Calculated properties

At the PET-MAD (a learned potential that was trained on r²SCAN), at its own relaxed structure and not DFT's level, AlB2-type TaB2 in P6/mmm shows a volume of the conventional unit cell (Z = 1) of 27.36 Å³.
According to PET-MAD-S 1.6 (machine-learned potential), barium zinc fluoride in Cmcm has a conventional cell volume of 346.2 Å³ and a number of atoms in the cell of 24.
According to SCAN, AsAu3Se4 in P-43m has a volume of the unit cell of 174.5 Å³ and a number of atoms in the cell of 8.
At the DFT (r2SCAN) level, CLaRh in P42/mmc shows a volume of the conventional unit cell of 113.8 Å³ and a number of formula units Z of 2.
According to TM, Hf2Si2TiZr in Fmm2 has a volume of the conventional unit cell of 426.5 Å³ and a number of formula units Z of 4.
At the DFT (r2SCAN) level, Ni9Sc2Zr in P63/mmc shows a conventional cell volume of 308.6 Å³ and a number of formula units Z of 2.
According to PW91, wurtzite ZnO in P63mc has a volume of the conventional unit cell (4 atoms) of 48.93 Å³.
According to vdW-DF-cx, Cl3HOTl4 in R3m has a unit cell volume (hexagonal axes, 27 atoms) of 750.1 Å³ and a volume per atom of 27.78 Å³.
At the PET-OMAD-S (machine-learned potential) level, Br3Cl3Cs2Pb2 in Pmmm shows a volume of the unit cell of 379.3 Å³ and a number of formula units Z of 1.
At the DFT (r2SCAN) level, La2OPo2 in Ibam shows a unit cell volume of 602.2 Å³, a number of atoms in the cell of 20 and a volume per atom of 30.11 Å³.
At the DFT (r2SCAN) level, Fe3GaMn6 in I41md shows a volume of the unit cell (Z = 4) of 538.0 Å³.
At the r²SCAN+U+rVV10 level, Cu2Ti5O12 in P21/c shows a volume of the unit cell (Z = 2) of 388.4 Å³.